| Compound | Symmetry | Case | Method | Remark | Result |
|---|---|---|---|---|---|
| Sc2MgZn8 | Immm | - | r²SCAN | - | interband imaginary permittivity ε″ at 3 eV 15; interband imaginary permittivity ε″ at 5 eV 6.4 |
| strontium manganese gallium phosphide SrMnGaP | P4/nmm, #129 | - | r2SCAN+rVV10 | - | interband imaginary permittivity ε″ at 3 eV 7.0; interband imaginary permittivity ε″ at 5 eV 6.1 |
| intermetallic Pd5Pt5Cu2 | C2/m, #12 | - | r²SCAN | - | formation energy from the elements -0.08 eV atom⁻¹ |
| intermetallic Y4Ni3Bi8 | P-4m2, #115 | - | r2SCAN+rVV10 | - | V/N 25.1 Å3/atom |
| silver vanadium selenide AgVSe2 | Pbcm, #57 | - | r²SCAN | - | Ag–Se nearest-neighbor distance 2.49 angstrom; V–Se nearest-neighbor distance 2.52 angstrom |
| cubic ScNi2 (100)/tetragonal Ba2ZrO4 (001) interface | - | - | r2SCAN+rVV10 | - | minimum distance across the interface d_min 2.01 angstrom; interface dipole potential 2.68 eV |
| lithium tantalum niobium oxide Li8TaNb7O24 | R3, #146 | O vacancy, Wyckoff position 9b at (0.02, 0.67, 0.22) | r2SCAN with HSE06 band edges | further charges may be stable | ε(+/2+) − Ev 3.99 eV |
| Nd3S2Br5 | Pnma, #62 | - | r2SCAN+rVV10 | - | formation energy from the elements -2.27 eV atom⁻¹ |
| BaLa2PdO5 | P4/mbm | electrons | r2SCAN+SOC | The electrons are so heavy that they may hop rather than move in bands, which the calculation assumes | Seebeck coefficient at 900 K and a carrier concentration of 1e+18 cm⁻³ -838 uV/K; Seebeck coefficient at 900 K and a carrier concentration of 1e+19 cm⁻³ -640 uV/K; Seebeck coefficient at 900 K and a carrier concentration of 1e+20 cm⁻³ -441 uV/K; Seebeck coefficient at 900 K and a carrier concentration of 1e+21 cm⁻³ -238 uV/K |
| La2Mn2Si2C | C2/m | - | r²SCAN | - | elastic stiffness constant C11 180 GPa; elastic stiffness constant C12 28.0 GPa; elastic stiffness constant C13 27.2 GPa; elastic stiffness constant C22 166 GPa; elastic stiffness constant C23 61.2 GPa; elastic stiffness constant C33 136 GPa |
| rubidium gallium aluminum selenide Rb2GaAlSe4 | Fddd, #70 | - | r2SCAN+rVV10 | - | V/N 31.0 Å3/atom |
| Cr23C6-type Fe23B6 | - | - | PBEsol+DMFT at 600 K with a fixed double counting | - | magnetic-ion contribution to the states at the poorer edge of the DMFT gap (0 if there is no gap or a wide band sets it) 0.00 %; mean persistent Fe moment (DMFT) 1.28 μ_B |